Simulation summary

r2SCAN + SOC run on ordered Cd0.25Zn0.75Se (P-43m, cubic) finished: thermopower of the undoped material at 900 K assuming DOS-proportional scattering = -800 μV K⁻¹
r2SCAN + SOC run on intermetallic SrIrIn4 (Pmma, orthorhombic) (remark: The undoped crystal's own electrons and holes change the coefficient by 10 μV/K or more up to 10²¹ per cm³ at 300 K, up to 10²¹ at 600 K and up to 10²¹ at 900 K, and the second set's often at heavier doping and lower temperature too. Those values hang on the overlap, and on giving electrons and holes the same relaxation time. HSE06 gives these bands no gap) finished: thermopower of the undoped material at room temperature assuming DOS-proportional scattering = -11 μV K⁻¹, thermopower of the undoped material at 600 K assuming DOS-proportional scattering = -22 μV K⁻¹, thermopower of the undoped material at 900 K assuming DOS-proportional scattering = -29 μV K⁻¹
r2SCAN + SOC run on Li3Ag2Ge3 (Pn-3m) (remark: The undoped crystal's own electrons and holes change the coefficient by 10 μV/K or more up to 10²¹ per cm³ at 300 K, up to 10²¹ at 600 K and up to 10²¹ at 900 K, and the second set's often at heavier doping and lower temperature too. Those values, of which some even have their sign reversed, hang on the overlap, and on giving electrons and holes the same relaxation time. r2SCAN can close a real gap. HSE06 gives these bands no gap) finished: thermopower of the undoped material at room temperature assuming DOS-proportional scattering = -6 μV K⁻¹, thermopower of the undoped material at 600 K assuming DOS-proportional scattering = 4 μV K⁻¹, thermopower of the undoped material at 900 K assuming DOS-proportional scattering = 10 μV K⁻¹
r2SCAN + SOC run on pyrite-type palladium pernitride (remark: The undoped crystal's own electrons and holes change the coefficient by 10 μV/K or more up to 10²⁰ per cm³ at 300 K, up to 10²¹ at 600 K and up to 10²¹ at 900 K, and the second set's often at heavier doping and lower temperature too. Those values hang on the gap, and on giving electrons and holes the same relaxation time. r2SCAN usually makes a gap too narrow. HSE06 gives these bands a gap of 0.16 eV) finished: thermopower of the undoped material at 600 K assuming DOS-proportional scattering = -40 μV K⁻¹, thermopower of the undoped material at 900 K assuming DOS-proportional scattering = -32 μV K⁻¹
r2SCAN + SOC run on In3CuP2S2 (P-4m2, tetragonal) (remark: The undoped crystal's own electrons and holes change the coefficient by 10 μV/K or more up to 10¹⁸ per cm³ at 300 K, up to 10¹⁹ at 600 K and up to 10²⁰ at 900 K, and the second set's often at heavier doping and lower temperature too. Those values, of which some even have their sign reversed, hang on the gap, and on giving electrons and holes the same relaxation time. r2SCAN usually makes a gap too narrow. HSE06 gives these bands a gap of 1.02 eV) finished: thermopower of the undoped material at room temperature assuming DOS-proportional scattering = -400 μV K⁻¹, thermopower of the undoped material at 600 K assuming DOS-proportional scattering = -172 μV K⁻¹, thermopower of the undoped material at 900 K assuming DOS-proportional scattering = -111 μV K⁻¹
r2SCAN + SOC run on InGeSe (R-3m, rhombohedral) (remark: The undoped crystal's own electrons and holes change the coefficient by 10 μV/K or more up to 10¹⁸ per cm³ at 600 K and up to 10¹⁹ at 900 K, and the second set's often at heavier doping and lower temperature too. Those values hang on the gap, and on giving electrons and holes the same relaxation time. r2SCAN usually makes a gap too narrow. HSE06 gives these bands a gap of 0.71 eV) finished: thermopower of the undoped material at room temperature assuming DOS-proportional scattering = -679 μV K⁻¹, thermopower of the undoped material at 600 K assuming DOS-proportional scattering = -346 μV K⁻¹, thermopower of the undoped material at 900 K assuming DOS-proportional scattering = -235 μV K⁻¹
r2SCAN + SOC run on CuSe2Cl (P21/c, monoclinic) (remark: The undoped crystal's own electrons and holes change the coefficient by 10 μV/K or more up to 10¹⁸ per cm³ at 600 K and up to 10¹⁹ at 900 K, and the second set's often at heavier doping and lower temperature too. Those values, of which some even have their sign reversed, hang on the gap, and on giving electrons and holes the same relaxation time. r2SCAN usually makes a gap too narrow) finished: thermopower of the undoped material at 600 K assuming DOS-proportional scattering = -515 μV K⁻¹, thermopower of the undoped material at 900 K assuming DOS-proportional scattering = -356 μV K⁻¹
HSE06 + SOC run on Ca2MgSb2 (calcium magnesium antimonide) (Cmc21, orthorhombic) finished: thermopower of the undoped material at 900 K assuming DOS-proportional scattering = -132 μV K⁻¹
r2SCAN + SOC run on WGe2 (I4/mmm) (remark: The undoped crystal's own electrons and holes change the coefficient by 10 μV/K or more up to 10²¹ per cm³ at 300 K, up to 10²¹ at 600 K and up to 10²¹ at 900 K, and the second set's often at heavier doping and lower temperature too. Those values, of which some even have their sign reversed, hang on the overlap, and on giving electrons and holes the same relaxation time. HSE06 gives these bands no gap) finished: thermopower of the undoped material at room temperature assuming DOS-proportional scattering = -15 μV K⁻¹, thermopower of the undoped material at 600 K assuming DOS-proportional scattering = -27 μV K⁻¹, thermopower of the undoped material at 900 K assuming DOS-proportional scattering = -37 μV K⁻¹
HSE06 + SOC run on molybdenite (molybdenum disulfide) (P63/mmc, hexagonal) finished: thermopower of the undoped material at 900 K assuming DOS-proportional scattering = 608 μV K⁻¹
HSE06 run on intermetallic SmCdGa (P-62m, hexagonal) finished: thermopower of the undoped material at room temperature assuming DOS-proportional scattering = -1 μV K⁻¹, thermopower of the undoped material at 600 K assuming DOS-proportional scattering = -2 μV K⁻¹, thermopower of the undoped material at 900 K assuming DOS-proportional scattering = -3 μV K⁻¹
r2SCAN + SOC run on Cu2BeSnS4 (copper beryllium tin sulfide) (I-42m, tetragonal) (remark: The undoped crystal's own electrons and holes change the coefficient by 10 μV/K or more up to 10¹⁹ per cm³ at 600 K and up to 10²⁰ at 900 K, and the second set's often at heavier doping and lower temperature too. Those values, of which some even have their sign reversed, hang on the gap, and on giving electrons and holes the same relaxation time. r2SCAN usually makes a gap too narrow. HSE06 gives these bands a gap of 1.16 eV) finished: thermopower of the undoped material at room temperature assuming DOS-proportional scattering = -555 μV K⁻¹, thermopower of the undoped material at 600 K assuming DOS-proportional scattering = -277 μV K⁻¹, thermopower of the undoped material at 900 K assuming DOS-proportional scattering = -188 μV K⁻¹
r2SCAN + SOC run on SnRhSbO6 (P42nm, tetragonal) (remark: The undoped crystal's own electrons and holes change the coefficient by 10 μV/K or more up to 10¹⁸ per cm³ at 900 K, and the second set's often at heavier doping and lower temperature too. Those values hang on the gap, and on giving electrons and holes the same relaxation time. r2SCAN usually makes a gap too narrow. HSE06 gives these bands a gap of 2.65 eV; The holes are so heavy that they may hop rather than move in bands, which the calculation assumes) finished: thermopower of the undoped material at 900 K assuming DOS-proportional scattering = -697 μV K⁻¹
r2SCAN + SOC run on Ba2Ge (barium germanide) (Pnma, orthorhombic) (remark: The undoped crystal's own electrons and holes change the coefficient by 10 μV/K or more up to 10¹⁸ per cm³ at 300 K, up to 10¹⁹ at 600 K and up to 10²⁰ at 900 K, and the second set's often at heavier doping and lower temperature too. Those values, of which some even have their sign reversed, hang on the gap, and on giving electrons and holes the same relaxation time. r2SCAN usually makes a gap too narrow. HSE06 gives these bands a gap of 0.33 eV) finished: thermopower of the undoped material at room temperature assuming DOS-proportional scattering = -217 μV K⁻¹, thermopower of the undoped material at 600 K assuming DOS-proportional scattering = -118 μV K⁻¹, thermopower of the undoped material at 900 K assuming DOS-proportional scattering = -100 μV K⁻¹
HSE06 + SOC run on bismuth oxyselenide (C2/c, monoclinic) finished: thermopower of the undoped material at 900 K assuming DOS-proportional scattering = -787 μV K⁻¹
r2SCAN + SOC run on intermetallic ZrTi2Ni9 (R-3m, rhombohedral) (remark: The undoped crystal's own electrons and holes change the coefficient by 10 μV/K or more up to 10²¹ per cm³ at 300 K, up to 10²¹ at 600 K and up to 10²¹ at 900 K, and the second set's often at heavier doping and lower temperature too. Those values, of which some even have their sign reversed, hang on the overlap, and on giving electrons and holes the same relaxation time. HSE06 gives these bands no gap) finished: thermopower of the undoped material at room temperature assuming DOS-proportional scattering = 71 μV K⁻¹, thermopower of the undoped material at 600 K assuming DOS-proportional scattering = 88 μV K⁻¹, thermopower of the undoped material at 900 K assuming DOS-proportional scattering = 76 μV K⁻¹
r2SCAN + SOC run on Mg2Ga2Se5 (magnesium gallium selenide) (P-3m1, trigonal) (remark: The undoped crystal's own electrons and holes change the coefficient by 10 μV/K or more up to 10¹⁸ per cm³ at 900 K, and the second set's often at heavier doping and lower temperature too. Those values hang on the gap, and on giving electrons and holes the same relaxation time. r2SCAN usually makes a gap too narrow. HSE06 gives these bands a gap of 1.24 eV) finished: thermopower of the undoped material at 600 K assuming DOS-proportional scattering = -702 μV K⁻¹, thermopower of the undoped material at 900 K assuming DOS-proportional scattering = -471 μV K⁻¹
r2SCAN + SOC run on Pt3Sb (platinum antimonide) (I4/mmm, tetragonal) (remark: The undoped crystal's own electrons and holes change the coefficient by 10 μV/K or more up to 10²¹ per cm³ at 300 K, up to 10²¹ at 600 K and up to 10²¹ at 900 K, and the second set's often at heavier doping and lower temperature too. Those values, of which some even have their sign reversed, hang on the overlap, and on giving electrons and holes the same relaxation time. HSE06 gives these bands no gap) finished: thermopower of the undoped material at room temperature assuming DOS-proportional scattering = -30 μV K⁻¹, thermopower of the undoped material at 600 K assuming DOS-proportional scattering = -43 μV K⁻¹, thermopower of the undoped material at 900 K assuming DOS-proportional scattering = -47 μV K⁻¹
r2SCAN + SOC run on LaAsP4 (P21/m, monoclinic) (remark: The undoped crystal's own electrons and holes change the coefficient by 10 μV/K or more up to 10¹⁸ per cm³ at 300 K, up to 10¹⁹ at 600 K and up to 10²⁰ at 900 K, and the second set's often at heavier doping and lower temperature too. Those values, of which some even have their sign reversed, hang on the gap, and on giving electrons and holes the same relaxation time. r2SCAN usually makes a gap too narrow. HSE06 gives these bands a gap of 0.63 eV) finished: thermopower of the undoped material at room temperature assuming DOS-proportional scattering = -442 μV K⁻¹, thermopower of the undoped material at 600 K assuming DOS-proportional scattering = -270 μV K⁻¹, thermopower of the undoped material at 900 K assuming DOS-proportional scattering = -199 μV K⁻¹
HSE06 + SOC run on ordered BaAgSb0.5P0.5 (P-6m2, hexagonal) finished: thermopower of the undoped material at room temperature assuming DOS-proportional scattering = 620 μV K⁻¹, thermopower of the undoped material at 600 K assuming DOS-proportional scattering = 312 μV K⁻¹, thermopower of the undoped material at 900 K assuming DOS-proportional scattering = 209 μV K⁻¹
r2SCAN + SOC run on YVO8Se2 (Aem2, orthorhombic) finished: thermopower of the undoped material at 900 K assuming DOS-proportional scattering = 460 μV K⁻¹
HSE06 + SOC run on intermetallic CaIrIn4 (Pmma, orthorhombic) finished: thermopower of the undoped material at room temperature assuming DOS-proportional scattering = -9 μV K⁻¹, thermopower of the undoped material at 600 K assuming DOS-proportional scattering = -17 μV K⁻¹, thermopower of the undoped material at 900 K assuming DOS-proportional scattering = -24 μV K⁻¹